Formula  Symmetry  Method  Result
AgCuSi4P6  Cm  DFT (r2SCAN)  cell volume V (Z = 2) 446.7 Å³
GaPd2Mn  Fm-3m  MACE-MPA-0 (machine-learned potential)  unit cell volume (16 atoms) 239.3 Å³; volume per atom 14.96 Å³
Zn3Eu  Fm-3m  MACE-MPA-0 (machine-learned potential)  unit cell volume 323.3 Å³; number of formula units Z 4
CoYC  P42/mmc  r2SCAN+rVV10  volume of the unit cell 90.90 Å³; number of atoms in the cell 6